First-principles data

monoclinic O12ScW4 (space group C2/m) by r2SCAN+U -> K0 156 GPa
orthorhombic CuLaPdY (space group Amm2) by DFT (r2SCAN) -> mean La Bader volume 23.7 Å3, mean Y Bader volume 18.1 Å3, mean Pd Bader volume 28.5 Å3, mean Cu Bader volume 24.7 Å3
monoclinic InLa2O6Rh (space group P21/c) by DFT (r2SCAN) -> G 60.1 GPa, Young's modulus 162 GPa, Poisson's ratio 0.35, crystallographic density Dx 7.41 g/cm³, bulk modulus 174 GPa, AU 0.41
AlGaN2 (space group P4/mmm), 3 + 3 superlattice by DFT (r2SCAN) -> average volume per atom 8.8 Å³/atom
hexagonal IO6RbSn (space group P6322), holes by r2SCAN+SOC (remark: The holes are so heavy that they may hop rather than move in bands, which the calculation assumes) -> absolute Seebeck coefficient S(T = 300 K) at doping level N = 1e+18 cm⁻³ 722 uV/K, absolute Seebeck coefficient S(T = 300 K) at doping level N = 1e+19 cm⁻³ 523 uV/K, absolute Seebeck coefficient S(T = 300 K) at doping level N = 1e+20 cm⁻³ 327 uV/K, absolute Seebeck coefficient S(T = 300 K) at doping level N = 1e+21 cm⁻³ 143 uV/K
tetragonal B2Ta2W (space group P4/mbm) by DFT (r2SCAN) -> stiffness matrix element C11 626 GPa, stiffness matrix element C12 128 GPa, stiffness matrix element C13 175 GPa, stiffness matrix element C33 548 GPa, stiffness matrix element C44 242 GPa, stiffness matrix element C66 200 GPa
m-HfO2, Cu_i–In_Hf by hybrid DFT (HSE06) -> magnetic moment (q = +2) 0 Bohr magnetons, magnetic moment (q = +1) 1 Bohr magnetons, magnetic moment (q = 0) 0 Bohr magnetons
Ag2NiSnF8 (space group P2/m) by r2SCAN+U -> effective mass of electrons at an angle of 5° to [101] 0.51 m_e, electron m* (∥ b) 0.55 m_e, effective mass of electrons at an angle of 11° to [10−1] 0.65 m_e
triclinic Co3Cu2O8 (space group P-1) by r2SCAN+U -> K/μ 1.89, longitudinal acoustic velocity 7.61 km/s, transverse sound velocity 4.24 km/s, mean sound speed 4.72 km/s, θ_Debye 676 K, κ_min 2.1 W/mK
ZrAt2Cl (space group Cmcm) by r2SCAN+rVV10 -> Zr 4d PDOS at EF (states/eV/Zr atom) 0.66, At 6p PDOS at EF (states/eV/At atom) 0.072, Cl 3p PDOS at EF (states/eV/Cl atom) 0.028
orthorhombic AuGa3Sr (space group Cmcm) by DFT (r2SCAN) -> plasma frequency 5.46 eV, square root of the mean-square Fermi velocity 8.87 ×10⁵ m/s, interconnect figure of merit ρλ 15.5 ×10⁻¹⁶ Ω m², lowest Drude plasma frequency 5.00 eV, largest intraband plasma frequency 6.14 eV, product of resistivity and electron mean free path along the most favourable axis 12.9 ×10⁻¹⁶ Ω m²
tetragonal Pd2Pt2V (space group P4/n), 2 + 2 superlattice by PET-OMat-S (machine-learned potential) -> K0 199 GPa
trigonal AgF6GaRb2 (space group P-3m1) by DFT-LDA -> average volume per atom 17.3 Å³/atom
orthorhombic Co3Ni2PdPt2 (space group Pmmm), +2.4% uniaxial strain along [001], other dimensions held by DFT-LDA -> magnetic moment per atom 1.03 μB per atom
Ti6WCo5 (space group Immm) by DFT (r2SCAN) -> K0 162 GPa
rhombohedral BiSb3Te6 (space group R-3m), point defect Na_i by a hydrogen-like model (on r2SCAN+rVV10's band mass) (remark: a hydrogen-like estimate) -> donor level below the CBM 0.00 eV, depth of the defect's deepest level from the nearer band edge 0.00 eV
Ti4Cu2In5 (space group P2/m) by DFT (r2SCAN) -> plasma frequency 2.13 eV, square root of the mean-square Fermi velocity 2.81 ×10⁵ m/s, interconnect figure of merit ρλ 31.9 ×10⁻¹⁶ Ω m², lowest Drude plasma frequency 1.48 eV, largest intraband plasma frequency 2.84 eV, product of resistivity and electron mean free path along the most favourable axis 19.8 ×10⁻¹⁶ Ω m²
MgPtIn4 (space group Cmcm) by DFT (r2SCAN) -> formation energy per atom -0.34 eV atom⁻¹
tetragonal MnS (space group P4/nmm) by hybrid DFT (HSE06) -> computed smallest direct band-gap energy Eg,dir 3.82 eV, crystallographic density Dx 3.21 g/cm³; vs experimental value: MnS (cubic): density 3.99 g/cm³ (298 K)
hcp Co by DFT-LDA -> cell length a 2.429 angstrom, cell parameter along the c axis 3.919 angstrom; vs experimental value: a = 2.507, c = 4.072 Å (hcp, 298 K)
chalcopyrite AlAs2In by r2SCANh -> computed smallest direct band-gap energy Eg,dir 1.80 eV, computed band gap in the presence of spin-orbit coupling 1.70 eV, crystallographic density Dx 4.79 g/cm³, E_compound − E_competing phases 2 meV/atom
orthorhombic B2Ir2RhY (space group Cmmm) by DFT (r2SCAN) -> average volume per atom 13.3 Å³/atom
tetragonal In3Mg4Rh (space group P4/mmm) by DFT (r2SCAN) -> formation energy per atom -0.25 eV atom⁻¹
Sc2Ti2Ge2N (space group I4/mmm) by DFT (r2SCAN) -> stiffness matrix element C11 235 GPa, stiffness matrix element C12 88.7 GPa, stiffness matrix element C13 58.4 GPa, stiffness matrix element C33 240 GPa, stiffness matrix element C44 54.6 GPa, stiffness matrix element C66 70.5 GPa
rhombohedral F6MnZr (space group R-3) by r2SCAN+U -> Mn RMS displacement per axis at 0 K 0.045 angstrom, Zr RMS displacement per axis at 0 K 0.038 angstrom, F RMS displacement per axis at 0 K 0.075 angstrom
monoclinic InS6Se2Ti5 (space group C2/m) by DFT (r2SCAN) -> formation energy per atom -1.45 eV atom⁻¹
trigonal Ga2InPt2Sc (space group P-3m1), at 5 GPa by DFT (r2SCAN) -> cell length a 4.358 angstrom, cell parameter along the c axis 6.091 angstrom, crystallographic density Dx 11.43 g/cm³, mean nearest-neighbor separation 2.648 angstrom, shortest Pt–neighbor distance in the first coordination shell 2.521 angstrom, distance from platinum to the furthest atom in its first coordination sphere 3.249 angstrom
trigonal Al6La2Pd (space group P-3m1) by PET-MAD-S 1.6 (machine-learned potential) -> K0 64 GPa
monoclinic BNOSr (space group P21/c), at 600 K by DFT (r2SCAN) -> frequency below which phonons contribute 50% of κL in 100 nm grains 59 1/cm, frequency below which phonons contribute 90% of κL in 100 nm grains 177 1/cm
monoclinic Ge2Ir2TaV (space group Pm) by DFT (r2SCAN) -> ⟨q_Bader⟩(Ta) 1.61 e, ⟨q_Bader⟩(V) 1.30 e, ⟨q_Bader⟩(Ir) -1.57 e, ⟨q_Bader⟩(Ge) 0.11 e
tetragonal CaMgRb2Sb2 (space group P-4m2) by optB88-vdW -> c13 13.60 GPa, c33 33.99 GPa, c44 6.18 GPa, Poisson's ratio νH in the Hill approximation 0.290, longitudinal wave speed cL in a polycrystal 3.184 km/s, isotropic aggregate VS 1.732 km/s
orthorhombic CaF6Pb2 (space group Immm), on the lattice of SrPb2F6 by DFT (r2SCAN) -> static dielectric constant κ 29.3